{"compound": "NaCl-type dysprosium monobismuthide", "method": "r2SCAN+rVV10", "unit-cell volume [Å³]": 245.9, "number of formula units Z": 4}
{"compound": "CsSnICl2", "space_group": "P21/m", "method": "r2SCAN+rVV10", "unit-cell volume [Å³]": 374.8, "number of atoms in the cell": 10, "volume per atom [Å³]": 37.48}
{"compound": "Fe3CoB8", "space_group": "No. 6", "method": "r2SCAN", "unit-cell volume (12 atoms) [Å³]": 85.32, "volume per atom [Å³]": 7.110}
{"compound": "Ir4Mg3Si", "space_group": "Fmmm", "method": "r2SCAN", "unit-cell volume (Z = 4) [Å³]": 448.0, "volume per atom [Å³]": 14.00}
{"compound": "BiNiTaO6", "space_group": "P42nm", "method": "r2SCAN+U", "unit-cell volume (18 atoms) [Å³]": 215.6}
{"compound": "alpha-cristobalite silicon(IV) oxide", "method": "non-SCC DFTB (tight binding)", "unit-cell volume [Å³]": 162.2, "number of atoms in the cell": 12}
{"compound": "Ca2PbI6", "space_group": "No. 162", "method": "r2SCAN+D3(BJ)", "unit-cell volume [Å³]": 373.3, "number of formula units Z": 1, "volume per atom [Å³]": 41.48}
{"compound": "GeTiO4", "space_group": "No. 216", "method": "PET-OMat-S (machine-learned potential)", "unit-cell volume (24 atoms) [Å³]": 555.5}
{"compound": "Au5Zn4Al", "space_group": "No. 123", "method": "PBEsol", "unit-cell volume [Å³]": 154.3, "number of atoms in the cell": 10, "volume per atom [Å³]": 15.43}
{"compound": "CoNi3", "space_group": "No. 166", "method": "PET-OMat-S (machine-learned potential)", "unit-cell volume (hexagonal axes) [Å³]": 129.3, "number of formula units Z": 3}
{"compound": "HoNiB4", "space_group": "No. 139", "method": "r2SCAN", "unit-cell volume [Å³]": 475.2, "number of atoms in the cell": 48}
{"compound": "HfFeSi", "space_group": "No. 129", "method": "r2SCAN", "unit-cell volume [Å³]": 89.25, "number of formula units Z": 2}
{"compound": "Cd3Sc3As3SeS2", "space_group": "No. 8", "method": "LDA", "unit-cell volume [Å³]": 626.6, "number of atoms in the cell": 24, "volume per atom [Å³]": 26.11}
{"compound": "Sc5PdGa4", "space_group": "P4/mmm", "method": "PET-OMAD-S (machine-learned potential)", "unit-cell volume [Å³]": 180.1, "number of atoms in the cell": 10, "volume per atom [Å³]": 18.01}
{"compound": "NbNS", "space_group": "Pmmn", "method": "r2SCAN", "unit-cell volume [Å³]": 107.8, "number of atoms in the cell": 6}
{"compound": "La3Ni8Cu", "space_group": "No. 160", "method": "r2SCAN", "unit-cell volume (hexagonal axes) [Å³]": 543.2, "number of formula units Z": 3, "volume per atom [Å³]": 15.09}